DFT results

intermetallic Y₂Cu₁₅Al₂ [R-3m] was studied in DFT (r2SCAN), where its absorption of a small sphere in water (400 to 700 nm) equals 23 μm²/μm³ and its absorption of a small sphere in water (700 to 1350 nm) equals 2.7 μm²/μm³.

Within DFT (r2SCAN), intermetallic LaRh₂Zn₃ [P6/mmm] is found to have an absorption of a small sphere in water (400 to 700 nm) of 18 μm²/μm³ and an absorption of a small sphere in water (700 to 1350 nm) of 4.6 μm²/μm³.

Within DFT (r2SCAN), Sc3RhGa3Sn2 [P-62m] is found to have an absorption of a small sphere in water (400 to 700 nm) of 9.9 μm²/μm³ and an absorption of a small sphere in water (700 to 1350 nm) of 3.3 μm²/μm³.

Within DFT (r2SCAN), titanium nickel arsenide (TiNiAs₂) [Pnma] is found to have an absorption of a small sphere in water (400 to 700 nm) of 12 μm²/μm³ and an absorption of a small sphere in water (700 to 1350 nm) of 5.2 μm²/μm³.

Within DFT (r2SCAN), La2Cu4Al3Sn [P-4m2] is found to have an absorption of a small sphere in water (400 to 700 nm) of 20 μm²/μm³ and an absorption of a small sphere in water (700 to 1350 nm) of 7.2 μm²/μm³.

Within DFT (r2SCAN), intermetallic LaNi₂Cu₉ [I4₁/amd] is found to have an absorption of a small sphere in water (400 to 700 nm) of 17 μm²/μm³ and an absorption of a small sphere in water (700 to 1350 nm) of 4.8 μm²/μm³.

Within DFT (r2SCAN), calcium palladium silicide (Ca₂Pd₃Si₂) [C2/m] is found to have an absorption of a small sphere in water (400 to 700 nm) of 23 μm²/μm³ and an absorption of a small sphere in water (700 to 1350 nm) of 5.4 μm²/μm³.

Ni₉Ge₂S₂ [I-4m2] was studied in DFT (r2SCAN), where its absorption of a small sphere in water (400 to 700 nm) equals 21 μm²/μm³ and its absorption of a small sphere in water (700 to 1350 nm) equals 3.5 μm²/μm³.

Tl3InSn3S8 [R-3m] was studied in r2SCAN+rVV10, where its absorption of a small sphere in water (400 to 700 nm) equals 7.9 μm²/μm³ and its absorption of a small sphere in water (700 to 1350 nm) equals 4.1 μm²/μm³.

nickel palladium sulfide (Ni₈PdS₈) [Fm-3m] was studied in DFT (r2SCAN), where its absorption of a small sphere in water (400 to 700 nm) equals 31 μm²/μm³ and its absorption of a small sphere in water (700 to 1350 nm) equals 9.4 μm²/μm³.

intermetallic ScMg₂Pt₂ [Pmmn] was studied in DFT (r2SCAN), where its absorption of a small sphere in water (400 to 700 nm) equals 26 μm²/μm³ and its absorption of a small sphere in water (700 to 1350 nm) equals 4.7 μm²/μm³.

Within r2SCAN+rVV10, Co₂SeS₃ [P-3m1] is found to have an absorption of a small sphere in water (400 to 700 nm) of 17 μm²/μm³ and an absorption of a small sphere in water (700 to 1350 nm) of 7.4 μm²/μm³.

AgMo6Se8 [R-3] was studied in DFT (r2SCAN), where its absorption of a small sphere in water (400 to 700 nm) equals 8.0 μm²/μm³ and its absorption of a small sphere in water (700 to 1350 nm) equals 3.0 μm²/μm³.

Within DFT (r2SCAN), Ca2AuZn5 [Cmcm] is found to have an absorption of a small sphere in water (400 to 700 nm) of 21 μm²/μm³ and an absorption of a small sphere in water (700 to 1350 nm) of 3.2 μm²/μm³.

TaRhAuZn [P4mm] was studied in DFT (r2SCAN), where its absorption of a small sphere in water (400 to 700 nm) equals 18 μm²/μm³ and its absorption of a small sphere in water (700 to 1350 nm) equals 4.0 μm²/μm³.

Within DFT (r2SCAN), magnesium nickel silicide (Mg₂Ni₃Si₅) [Cmc2₁] is found to have an absorption of a small sphere in water (400 to 700 nm) of 11 μm²/μm³ and an absorption of a small sphere in water (700 to 1350 nm) of 5.4 μm²/μm³.